First-principles data

La₂CuZn intermetallic (space group P4/mmm) | r2SCAN | energy above the ground-state hull 43 meV/atom | E_coh per atom 3.51 eV per atom | density of states at the Fermi level 1.06 per eV per atom | γ_band 10.04 mJ/(mol K²) | crystal density 6.64 g/cm^3
strontium rhodium carbide Sr₃RhC₄ (space group C2/m) | r2SCAN | energy above the ground-state hull 0.0 meV/atom | E_coh per atom 5.39 eV per atom | density of states at the Fermi level 0.28 per eV per atom | γ_band 5.28 mJ/(mol K²) | crystal density 4.59 g/cm^3
Sr₂RuGa intermetallic (space group R3m), -0.75% isotropic strain within the (0001) plane | PBEsol+DMFT | Sommerfeld coefficient γ 11.256 mJ/(mol K²)
GeO2 (space group Pa-3), element: Ge | harmonic phonons in HSE06 (as a correction to r²SCAN's) | upper edge divided by lower edge of the lowest-frequency gap in the HSE06 phonon spectrum (set to 1 without a gap) 1 | ZPE (HSE06) 84.4 meV/atom | vibrational contribution to the entropy at T = 298 K at the HSE06 level 39.3 J/(mol K) | lattice heat capacity at 298 K from HSE06 harmonic phonons 50.4 J/(mol K) | Ge phonon band center from HSE06 270 1/cm | average Ge force constant calculated with the HSE06 hybrid functional 374 N/m; vs experiment: GeO2 (phase not stated): standard entropy = 13.21 cal/(mol K) (298 K); GeO2 (trigonal, C8 type, P3121): heat capacity = 52.09 J/(mol K) (298 K)